First-principles data

| crystal | space group | method | effective density of valence states at 300 K [per cm³] | distance to the next valence band of its spin [eV] | distance to the valence top of the other spin [eV] |
|---|---|---|---|---|---|
| C6H6N4NiS2 | P2_12_12_1, no. 19 | r2SCAN+rVV10 | 4.8e+20 | 0.00 | 0.10 |
| K2IrBr2F4 | C2/m, no. 12 | r²SCAN | 9.8e+19 | 0.07 | 0.19 |
| C11H8N3NiS4 | P-1 | r2SCAN+rVV10 | 3.9e+20 | 0.03 | 0.73 |
| gadolinium titanate | Cmc2_1, no. 36 | r²SCAN | 3e+20 | 0.04 | 0.18 |
| K4PaNp3O12 | C2/m, no. 12 | r²SCAN | 2.3e+21 | 0.29 | 0.00 |
| KSr2TiCl8 | P2/m, no. 10 | r2SCAN+U+rVV10 | 1.7e+20 | 1.30 | 1.37 |
| Li3CrO4 | P212121 | r2SCAN+U | 9.7e+20 | 0.00 | 2.32 |
| RbAg2VBr6 | P1 | r2SCAN+U+rVV10 | 5.6e+19 | 0.18 | 0.03 |
| CrTi2F9 | C2, no. 5 | r2SCAN+U | 1.2e+21 | 0.02 | 2.30 |
| Cs2Na2NpSe4 | C2/m | r2SCAN+rVV10 | 7.7e+19 | 0.32 | 0.44 |
| NaLiMoBr6 | P-31c, no. 163 | r2SCAN+U+rVV10 | 9e+19 | 0.00 | 0.38 |
| CdIrTeO6 | P-31c, no. 163 | r²SCAN | 3.4e+20 | 0.00 | 0.21 |
| Cs2Sr2PuO6 | C2/m | r²SCAN | 9.3e+20 | 0.76 | 1.35 |
| Ba4Fe3O10 | Cmce | r2SCAN+U | 6.4e+20 | 0.00 | 0.71 |
| CuV6O15 | P1, no. 1 | r2SCAN+U | 9e+20 | 0.04 | 0.09 |
| Ti11O18 | P1, no. 1 | r2SCAN+U | 8.1e+20 | 0.06 | 0.04 |
| U(PO4)Cl | Cmcm, no. 63 | r2SCAN+U | 4.7e+20 | 0.02 | 1.00 |